Calculated properties

When PdPt9Cu2 (No. 123) is calculated with r2SCAN, the bare plasma frequency ω_pl is 5.53 eV, the rms Fermi velocity ⟨v_F²⟩^(1/2) is 4.34 ×10⁵ m/s, the figure of merit ρ_0λ is 7.86 ×10⁻¹⁶ Ω m², the smallest intraband plasma frequency is 5.09 eV, the maximum plasma energy ħω_p is 5.74 eV and the resistivity × MFP along the best axis is 7.42 ×10⁻¹⁶ Ω m².

When ThRuIn (C2/m) is calculated with r2SCAN, the bare plasma frequency ω_pl is 2.83 eV, the rms Fermi velocity ⟨v_F²⟩^(1/2) is 4.14 ×10⁵ m/s, the figure of merit ρ_0λ is 27.7 ×10⁻¹⁶ Ω m², the smallest intraband plasma frequency is 2.49 eV, the maximum plasma energy ħω_p is 3.33 eV and the resistivity × MFP along the best axis is 21.1 ×10⁻¹⁶ Ω m².

We ran r2SCAN on MgNiSn4 (No. 140) and found that its bare plasma frequency ω_pl is 5.19 eV, its rms Fermi velocity ⟨v_F²⟩^(1/2) is 8.07 ×10⁵ m/s, its figure of merit ρ_0λ is 15.8 ×10⁻¹⁶ Ω m², its smallest intraband plasma frequency is 4.65 eV, its maximum plasma energy ħω_p is 6.14 eV and its resistivity × MFP along the best axis is 11.5 ×10⁻¹⁶ Ω m².

When Mg3ZnSn3 (Cmmm) is calculated with r2SCAN, the bare plasma frequency ω_pl is 6.60 eV, the rms Fermi velocity ⟨v_F²⟩^(1/2) is 10.1 ×10⁵ m/s, the figure of merit ρ_0λ is 12.2 ×10⁻¹⁶ Ω m², the smallest intraband plasma frequency is 6.51 eV, the maximum plasma energy ħω_p is 6.73 eV and the resistivity × MFP along the best axis is 11.8 ×10⁻¹⁶ Ω m².

When LaI2 (lanthanum diiodide) (No. 139) is calculated with r2SCAN+rVV10, the bare plasma frequency ω_pl is 2.46 eV, the rms Fermi velocity ⟨v_F²⟩^(1/2) is 4.75 ×10⁵ m/s, the figure of merit ρ_0λ is 39.2 ×10⁻¹⁶ Ω m², the smallest intraband plasma frequency is 0.65 eV, the maximum plasma energy ħω_p is 2.98 eV and the resistivity × MFP along the best axis is 26.9 ×10⁻¹⁶ Ω m².

We ran r2SCAN on Ca2Pd3Ge (No. 166) and found that its bare plasma frequency ω_pl is 4.20 eV, its rms Fermi velocity ⟨v_F²⟩^(1/2) is 6.84 ×10⁵ m/s, its figure of merit ρ_0λ is 20.5 ×10⁻¹⁶ Ω m², its smallest intraband plasma frequency is 3.48 eV, its maximum plasma energy ħω_p is 5.37 eV and its resistivity × MFP along the best axis is 13.6 ×10⁻¹⁶ Ω m².

When Mg3Co3Si8 (No. 216) is calculated with r2SCAN, the bare plasma frequency ω_pl is 2.20 eV, the rms Fermi velocity ⟨v_F²⟩^(1/2) is 2.56 ×10⁵ m/s and the figure of merit ρ_0λ is 28.3 ×10⁻¹⁶ Ω m².

When YSc2Sn (No. 63) is calculated with r2SCAN, the bare plasma frequency ω_pl is 1.07 eV, the rms Fermi velocity ⟨v_F²⟩^(1/2) is 1.38 ×10⁵ m/s, the figure of merit ρ_0λ is 65.0 ×10⁻¹⁶ Ω m², the smallest intraband plasma frequency is 0.76 eV, the maximum plasma energy ħω_p is 1.43 eV and the resistivity × MFP along the best axis is 40.2 ×10⁻¹⁶ Ω m².

When Zn3Al9S16 (No. 160) is calculated with r2SCAN, the bare plasma frequency ω_pl is 2.16 eV, the rms Fermi velocity ⟨v_F²⟩^(1/2) is 5.40 ×10⁵ m/s, the figure of merit ρ_0λ is 57.9 ×10⁻¹⁶ Ω m², the smallest intraband plasma frequency is 1.75 eV, the maximum plasma energy ħω_p is 2.34 eV and the resistivity × MFP along the best axis is 49.5 ×10⁻¹⁶ Ω m².

We ran r2SCAN+rVV10 on Cs5Pb2S4 (No. 12) and found that its bare plasma frequency ω_pl is 1.44 eV, its rms Fermi velocity ⟨v_F²⟩^(1/2) is 6.88 ×10⁵ m/s, its figure of merit ρ_0λ is 163 ×10⁻¹⁶ Ω m², its smallest intraband plasma frequency is 0.08 eV, its maximum plasma energy ħω_p is 2.49 eV and its resistivity × MFP along the best axis is 54.6 ×10⁻¹⁶ Ω m².

When Sc4Pt2Zn3 (P-3m1) is calculated with r2SCAN, the bare plasma frequency ω_pl is 2.72 eV, the rms Fermi velocity ⟨v_F²⟩^(1/2) is 2.88 ×10⁵ m/s, the figure of merit ρ_0λ is 20.4 ×10⁻¹⁶ Ω m², the smallest intraband plasma frequency is 2.36 eV, the maximum plasma energy ħω_p is 2.89 eV and the resistivity × MFP along the best axis is 19.1 ×10⁻¹⁶ Ω m².

When Ca5Cu3 (No. 140) is calculated with r2SCAN, the bare plasma frequency ω_pl is 3.18 eV, the rms Fermi velocity ⟨v_F²⟩^(1/2) is 4.30 ×10⁵ m/s, the figure of merit ρ_0λ is 21.9 ×10⁻¹⁶ Ω m², the smallest intraband plasma frequency is 3.00 eV, the maximum plasma energy ħω_p is 3.27 eV and the resistivity × MFP along the best axis is 20.6 ×10⁻¹⁶ Ω m².

We ran r2SCAN on InNb2S4 (No. 44) and found that its bare plasma frequency ω_pl is 2.24 eV, its rms Fermi velocity ⟨v_F²⟩^(1/2) is 3.47 ×10⁵ m/s, its figure of merit ρ_0λ is 34.9 ×10⁻¹⁶ Ω m², its smallest intraband plasma frequency is 0.32 eV, its maximum plasma energy ħω_p is 2.88 eV and its resistivity × MFP along the best axis is 21.2 ×10⁻¹⁶ Ω m².

We ran r2SCAN on Sc6WBi2 (No. 189) and found that its bare plasma frequency ω_pl is 0.98 eV, its rms Fermi velocity ⟨v_F²⟩^(1/2) is 1.72 ×10⁵ m/s, its figure of merit ρ_0λ is 95.4 ×10⁻¹⁶ Ω m², its smallest intraband plasma frequency is 0.71 eV, its maximum plasma energy ħω_p is 1.09 eV and its resistivity × MFP along the best axis is 77.4 ×10⁻¹⁶ Ω m².

We ran r2SCAN on PdGe (palladium monogermanide) (No. 194) and found that its bare plasma frequency ω_pl is 7.19 eV, its rms Fermi velocity ⟨v_F²⟩^(1/2) is 9.30 ×10⁵ m/s, its figure of merit ρ_0λ is 9.15 ×10⁻¹⁶ Ω m², its smallest intraband plasma frequency is 6.85 eV, its maximum plasma energy ħω_p is 7.36 eV and its resistivity × MFP along the best axis is 9.14 ×10⁻¹⁶ Ω m².

When Sc5Ni2 (Ibam) is calculated with r2SCAN, the bare plasma frequency ω_pl is 1.85 eV, the rms Fermi velocity ⟨v_F²⟩^(1/2) is 1.66 ×10⁵ m/s, the figure of merit ρ_0λ is 26.0 ×10⁻¹⁶ Ω m², the smallest intraband plasma frequency is 1.47 eV, the maximum plasma energy ħω_p is 2.42 eV and the resistivity × MFP along the best axis is 16.2 ×10⁻¹⁶ Ω m².

When La3Zn8In3 (No. 71) is calculated with r2SCAN, the bare plasma frequency ω_pl is 3.46 eV, the rms Fermi velocity ⟨v_F²⟩^(1/2) is 4.83 ×10⁵ m/s, the figure of merit ρ_0λ is 21.1 ×10⁻¹⁶ Ω m², the smallest intraband plasma frequency is 2.45 eV, the maximum plasma energy ħω_p is 3.89 eV and the resistivity × MFP along the best axis is 15.4 ×10⁻¹⁶ Ω m².

When Cu5Zn (No. 12) is calculated with r2SCAN, the bare plasma frequency ω_pl is 8.46 eV, the rms Fermi velocity ⟨v_F²⟩^(1/2) is 10.8 ×10⁵ m/s, the figure of merit ρ_0λ is 7.63 ×10⁻¹⁶ Ω m², the smallest intraband plasma frequency is 8.27 eV, the maximum plasma energy ħω_p is 8.58 eV and the resistivity × MFP along the best axis is 7.47 ×10⁻¹⁶ Ω m².

We ran r2SCAN on Hf2Co2Sn (P4/mbm) and found that its bare plasma frequency ω_pl is 2.82 eV, its rms Fermi velocity ⟨v_F²⟩^(1/2) is 4.77 ×10⁵ m/s, its figure of merit ρ_0λ is 31.7 ×10⁻¹⁶ Ω m², its smallest intraband plasma frequency is 1.73 eV, its maximum plasma energy ħω_p is 4.23 eV and its resistivity × MFP along the best axis is 15.5 ×10⁻¹⁶ Ω m².

We ran r2SCAN on Zr6Ir5Pd (No. 10) and found that its bare plasma frequency ω_pl is 4.84 eV, its rms Fermi velocity ⟨v_F²⟩^(1/2) is 4.98 ×10⁵ m/s, its figure of merit ρ_0λ is 11.3 ×10⁻¹⁶ Ω m², its smallest intraband plasma frequency is 4.38 eV, its maximum plasma energy ħω_p is 5.41 eV and its resistivity × MFP along the best axis is 8.79 ×10⁻¹⁶ Ω m².

When Ag2Au3Ge (No. 11) is calculated with r2SCAN, the bare plasma frequency ω_pl is 5.31 eV, the rms Fermi velocity ⟨v_F²⟩^(1/2) is 8.97 ×10⁵ m/s, the figure of merit ρ_0λ is 16.6 ×10⁻¹⁶ Ω m², the smallest intraband plasma frequency is 4.39 eV, the maximum plasma energy ħω_p is 6.15 eV and the resistivity × MFP along the best axis is 12.9 ×10⁻¹⁶ Ω m².

When Zr2Pd9Ge (No. 123) is calculated with r2SCAN, the bare plasma frequency ω_pl is 2.16 eV, the rms Fermi velocity ⟨v_F²⟩^(1/2) is 3.81 ×10⁵ m/s, the figure of merit ρ_0λ is 43.4 ×10⁻¹⁶ Ω m², the smallest intraband plasma frequency is 1.24 eV, the maximum plasma energy ħω_p is 2.49 eV and the resistivity × MFP along the best axis is 32.8 ×10⁻¹⁶ Ω m².

When MgPdPt4 (No. 11) is calculated with r2SCAN, the bare plasma frequency ω_pl is 4.26 eV, the rms Fermi velocity ⟨v_F²⟩^(1/2) is 3.15 ×10⁵ m/s, the figure of merit ρ_0λ is 10.0 ×10⁻¹⁶ Ω m², the smallest intraband plasma frequency is 3.46 eV, the maximum plasma energy ħω_p is 5.21 eV and the resistivity × MFP along the best axis is 6.98 ×10⁻¹⁶ Ω m².

We ran r2SCAN on La3Ni8Cu (No. 160) and found that its bare plasma frequency ω_pl is 1.76 eV, its rms Fermi velocity ⟨v_F²⟩^(1/2) is 1.80 ×10⁵ m/s, its figure of merit ρ_0λ is 30.4 ×10⁻¹⁶ Ω m², its smallest intraband plasma frequency is 1.57 eV, its maximum plasma energy ħω_p is 1.84 eV and its resistivity × MFP along the best axis is 27.8 ×10⁻¹⁶ Ω m².

When Ba4Pd2O (I4/mmm) is calculated with r2SCAN, the bare plasma frequency ω_pl is 2.75 eV, the rms Fermi velocity ⟨v_F²⟩^(1/2) is 3.81 ×10⁵ m/s, the figure of merit ρ_0λ is 26.8 ×10⁻¹⁶ Ω m², the smallest intraband plasma frequency is 1.98 eV, the maximum plasma energy ħω_p is 3.06 eV and the resistivity × MFP along the best axis is 22.8 ×10⁻¹⁶ Ω m².

When Ba2Ir2In3 (No. 12) is calculated with r2SCAN, the bare plasma frequency ω_pl is 2.79 eV, the rms Fermi velocity ⟨v_F²⟩^(1/2) is 4.42 ×10⁵ m/s, the figure of merit ρ_0λ is 29.6 ×10⁻¹⁶ Ω m², the smallest intraband plasma frequency is 2.22 eV, the maximum plasma energy ħω_p is 3.36 eV and the resistivity × MFP along the best axis is 21.6 ×10⁻¹⁶ Ω m².

When IrPtZn4Ge2 (No. 187) is calculated with r2SCAN, the bare plasma frequency ω_pl is 4.60 eV, the rms Fermi velocity ⟨v_F²⟩^(1/2) is 8.72 ×10⁵ m/s, the figure of merit ρ_0λ is 23.8 ×10⁻¹⁶ Ω m², the smallest intraband plasma frequency is 1.57 eV, the maximum plasma energy ħω_p is 5.52 eV and the resistivity × MFP along the best axis is 16.9 ×10⁻¹⁶ Ω m².

We ran r2SCAN on Ag4Bi3InS8 (No. 166) and found that its bare plasma frequency ω_pl is 0.78 eV, its rms Fermi velocity ⟨v_F²⟩^(1/2) is 3.40 ×10⁵ m/s, its figure of merit ρ_0λ is 318 ×10⁻¹⁶ Ω m², its smallest intraband plasma frequency is 0.71 eV, its maximum plasma energy ħω_p is 0.81 eV and its resistivity × MFP along the best axis is 292 ×10⁻¹⁶ Ω m².

We ran r2SCAN on SrRhSn5 (No. 123) and found that its bare plasma frequency ω_pl is 3.88 eV, its rms Fermi velocity ⟨v_F²⟩^(1/2) is 7.32 ×10⁵ m/s, its figure of merit ρ_0λ is 25.6 ×10⁻¹⁶ Ω m², its smallest intraband plasma frequency is 3.59 eV, its maximum plasma energy ħω_p is 4.01 eV and its resistivity × MFP along the best axis is 24.5 ×10⁻¹⁶ Ω m².

When Y2TiIr2 (No. 15) is calculated with r2SCAN, the bare plasma frequency ω_pl is 2.33 eV, the rms Fermi velocity ⟨v_F²⟩^(1/2) is 2.22 ×10⁵ m/s, the figure of merit ρ_0λ is 21.6 ×10⁻¹⁶ Ω m², the smallest intraband plasma frequency is 2.08 eV, the maximum plasma energy ħω_p is 2.73 eV and the resistivity × MFP along the best axis is 16.1 ×10⁻¹⁶ Ω m².

We ran r2SCAN+rVV10 on Ba4PdAu (C2/c) and found that its bare plasma frequency ω_pl is 2.22 eV, its rms Fermi velocity ⟨v_F²⟩^(1/2) is 3.33 ×10⁵ m/s, its figure of merit ρ_0λ is 35.5 ×10⁻¹⁶ Ω m², its smallest intraband plasma frequency is 2.08 eV, its maximum plasma energy ħω_p is 2.39 eV and its resistivity × MFP along the best axis is 31.5 ×10⁻¹⁶ Ω m².

When MgBe13 (No. 226) is calculated with r2SCAN, the bare plasma frequency ω_pl is 3.51 eV, the rms Fermi velocity ⟨v_F²⟩^(1/2) is 6.16 ×10⁵ m/s and the figure of merit ρ_0λ is 26.1 ×10⁻¹⁶ Ω m².